First-principles data

According to r2SCAN, Cs2TiWN4 (I-4) has a net magnetic moment of 0.00 μB/formula unit.
According to r2SCAN, tetragonal FePt5 (P4/mmm) has a net magnetic moment of 5.00 μB/formula unit.